Simulation summary

r2SCAN+rVV10 and r2SCAN run on BiSbTe₃ [P2₁/m] finished: position of the strongest infrared absorption band = 68 1/cm, intensity of the strongest IR band = 1071 km/mol, sum of infrared (IR) band intensities = 2480 km/mol, ω_LO,max = 171 1/cm
GGA-PBEsol run on Ba2H2O2BrCl [P3m1], 2 + 2 superlattice finished: CBM effective mass = 0.39 m₀
r2SCAN meta-GGA run on TiMn₂Ga₄ [I4/mmm] finished: atomic volume = 14.7 A^3/atom
MS2 run on IrInO₄ [P2/c], neutral antisite In on the Ir sublattice, calculated in a cell of 24 atoms finished: density of states within about 0.4 eV of the Fermi energy = 0.566 states/eV per atom
r2SCAN+U run on SrAg₂PuF₈ [Pmmm] finished: size of the spin moment per plutonium atom with spin-orbit interaction included = 3.41 Bohr magnetons
GGA-PBEsol run on CdSnBi₂ [Fm3̄m], external pressure of 1.5 GPa finished: density of states within about 0.2 eV of the Fermi energy = 0.572 states/eV per atom, Fermi-surface average of v_F = 8.787 10⁵ m/s
DFT-LDA run on Sr₂AlGeP [P2₁/m], (010) facet, 8.5 Å slab finished: calculated E_gap = 0.24 eV
HSE06 hybrid DFT run on Li8Mn2Pa2O11 [P1] finished: calculated E_gap = 2.75 eV
WC run on TiNbSi₄ [C2/m], neutral Si vacancy (next to 1 Nb, 4 Si and 3 Ti), calculated in a cell of 36 atoms finished: density of states within about 0.4 eV of the Fermi energy = 0.354 states/eV per atom
r2SCAN+rVV10 run on WSi₂(001)/BiGaO₃(100) stack finished: shortest interatomic distance across the interface = 1.62 Å, interface dipole Δ = 1.11 eV
r2SCAN meta-GGA run on BaRu₂Ge₂ [I4/mmm] finished: interband ε_2 at 3 eV = 9.9, interband ε_2 at 5 eV = 5.9
r2SCAN meta-GGA run on m-HfO₂, complex of N at the O position and Lu at the Hf position finished: E(d = 4.6 Å) − E(nearest pair) for q = -2 (lowest found) = -0.20 eV, E(d = 4.92 Å) − E(nearest pair) for q = -2 (lowest found) = -0.24 eV
r2SCAN with HSE06 band edges run on Pb₄Zr₃TiO₁₂ [Cm], O vacancy, crystallographic site 2a located at 0.2, 0, 0.1 (remark: further charges may be stable; The perfect crystal gains by a distortion that a defect or a carrier set off in another calculation, so it is probably unstable at 0 K, and these numbers are for the undistorted form) finished: zero-phonon line (ZPL) for hole capture at q = 0 = 2.70 eV, Franck–Condon relaxation energy on hole trapping by the 0 charge state = 0.69 eV, average phonon energy for hole capture in charge state 0 = 47 meV, lower-bound estimate of the Huang–Rhys parameter S for hole trapping in charge state 0 = 14.7, classical barrier height E_b for nonradiative h⁺ capture at q = 0 = 1.45 eV, emission peak energy for radiative hole capture in charge state 0 = 2.01 eV
r2SCAN meta-GGA run on La₂MnCdAs₂O₂ [P4̄m2] finished: hull distance = 21 meV per atom, atomization energy per atom = 5.03 eV atom⁻¹, density = 6.47 g/cm³
r2SCAN with HSE06 band edges run on La₄Bi₂O₉ [P1], F at the O position, crystallographic site 1a located at 0.17, 0.6, 0.58 finished: charge-state transition level (1+/1-) referenced to the VBM = 2.43 eV, charge-state transition level (1+/1-) under the CBM = 1.18 eV
r2SCAN meta-GGA run on Ba₃Ru₄Ga₄ [I4̄3m] finished: L* = 72, a* coordinate in CIELAB color space = 12, b* value = 0.00, C* (CIELAB color) = 12
r2SCAN+rVV10 run on amorphous Si62Al38 oxynitride with 43% N (remark: a learned potential made the glass) finished: density = 2.924 g/cm³, Young modulus = 171.550 GPa, average cation coordination number = 4.120, average bond distance = 1.744 Å, formation energy per atom = -2.172 eV atom⁻¹
r2SCAN+rVV10 run on La2Te4SeS [Amm2] (remark: metallic, and in good metals electrons carry most of the heat) finished: bulk modulus divided by modulus of rigidity = 1.79, compressional wave velocity = 3.61 km s⁻¹, v_t = 2.04 km s⁻¹, average sound velocity = 2.27 km s⁻¹, Debye temperature T_D = 220 K, minimum lattice thermal conductivity κ_min = 0.45 W/m·K
r2SCAN+rVV10 run on Ge₂SO₃ [Cm] finished: CBM effective mass = 0.36 m₀
HSE06 hybrid DFT run on RbTlMoS₄ [Cmcm] finished: calculated E_g^dir = 1.44 eV, calculated band gap in the presence of spin-orbit coupling = 1.27 eV, calculated minimum direct band gap with spin-orbit coupling = 1.41 eV
TM run on ZnYPd₂ [P4/mmm] finished: E_form = -0.63 eV atom⁻¹
rSCAN run on BaCN₂ [R3̄m], -0.5% biaxial strain parallel to (0001) finished: calculated min. direct gap = 4.163 eV
r2SCAN+DMFT at 600 K with U = 2 eV and J = 0.58 eV run on Rh₄TcO₈ [R3̄m], u: 2.0, j: 0.58, double counting: following, bands: r2scan, kelvin: 600 finished: magnetic-ion character at the poorer band edge in DMFT, set to 0 if gapless or if a wide band determines the gap = 24 %
r2SCAN meta-GGA run on Ti₆OS₂ [C2/m] finished: Ti 3d PDOS per atom integrated over occupied states = 3.0, Ti 3d-band center vs. E_F (occupied states) = -1.85 eV, O 2p PDOS per atom integrated over occupied states = 4.9, O 2p-band center vs. E_F (occupied states) = -7.61 eV, S 3p PDOS per atom integrated over occupied states = 4.5, S 3p-band center vs. E_F (occupied states) = -6.46 eV